Computed values

compound, space group, functional, remark, result
Cs5AgS3, P-62m, PET-OMAD-S+D3(BJ) (machine-learned potential), -, volume of the conventional unit cell (9 atoms) 318.3 Å³; volume per atom 35.36 Å³
SnGeSe2, "Imma, No. 74", OFR2, -, volume of the conventional unit cell 769.0 Å³; number of formula units Z 8
sodium nickel selenide (NaNiSe2), "C2/c, No. 15", DFT-PBE, -, volume of the conventional unit cell (Z = 4) 359.1 Å³
MgScAlHfN4, "P2/m, No. 10", DFT-PBEsol, -, volume of the conventional unit cell (Z = 1) 82.70 Å³
bixbyite-type Zr2ON2, "Ibca, No. 73", DFT-HSE06, -, volume of the conventional unit cell 1031 Å³; number of formula units Z 16
cubic Laves phase ScCo2, -, DFT-r2SCAN, -, volume of the conventional unit cell (Z = 8) 328.1 Å³
InBNP, "P-6m2, No. 187", PET-OMAD-S+D3(BJ) (machine-learned potential), doubtful: it relaxed to a cell whose proportions differ from the given one's by over 8%, volume of the conventional unit cell 62.36 Å³; number of atoms in the cell 4
rubidium iron iridium arsenide (Rb2Fe3IrAs4), "C222, No. 21", DFT-PBEsol, doubtful, volume of the conventional unit cell 411.0 Å³; number of formula units Z 2
hexagonal close-packed nickel, -, DFT-PBEsol, -, volume of the conventional unit cell (2 atoms) 20.81 Å³
Pt-Cu compound Pt2Cu3, "P63/mmc, No. 194", DFT-PBE, -, volume of the conventional unit cell 162.4 Å³; number of formula units Z 2
Mn8Ir9Au5Al4, Amm2, DFT-r2SCAN, -, volume of the conventional unit cell 760.2 Å³; number of formula units Z 2
K2Co2Sb2Cl, "I4/mmm, No. 139", DFT-r2SCAN, -, volume of the conventional unit cell (Z = 2) 344.8 Å³
chalcostibite CuSbS2, Pnma, DFT-r2SCAN, -, volume of the conventional unit cell (16 atoms) 335.8 Å³; volume per atom 20.99 Å³
strontium hafnium sulfide (Sr2HfS4), "Pbam, No. 55", SevenNet-l3i5+D3(BJ) (machine-learned potential), -, volume of the conventional unit cell 342.3 Å³; number of atoms in the cell 14
Cr2OSBr2, "Pmm2, No. 25", rev-vdW-DF2, -, volume of the conventional unit cell 120.9 Å³; number of formula units Z 1
lanthanum bismuth vanadium oxide (LaBiV2O8), "I-4m2, No. 119", DFT-r2SCAN, -, volume of the conventional unit cell (24 atoms) 354.5 Å³
ZrSSe, Imma, PET-OMat-S (machine-learned potential), -, volume of the conventional unit cell 606.0 Å³; number of formula units Z 8; volume per atom 25.25 Å³
wurtzite indium antimonide, -, r²SCAN+SOC, -, volume of the conventional unit cell 141.0 Å³; number of formula units Z 2
Lu2Fe3CoSi4, P4/nmm, DFT-r2SCAN, -, volume of the conventional unit cell 293.6 Å³; number of atoms in the cell 20
HfTaNbC3, Imm2, DFT-r2SCAN, -, volume of the conventional unit cell (12 atoms) 138.7 Å³
Ni-Cu-Al compound Ni2CuAl4, "R-3m, No. 166", DFT-PBEsol, -, "volume of the conventional unit cell (hexagonal axes, 21 atoms) 308.6 Å³; volume per atom 14.70 Å³"
Pt2Al, Pmma, MACE-MPA-0 (machine-learned potential), -, volume of the conventional unit cell 358.0 Å³; number of atoms in the cell 24; volume per atom 14.92 Å³
ScAu4In, Cmmm, r²SCAN+SOC, -, volume of the conventional unit cell 219.9 Å³; number of atoms in the cell 12
dysprosium gallium garnet, "Ia-3d, No. 230", HSE06+D3, -, volume of the conventional unit cell 1806 Å³; number of formula units Z 8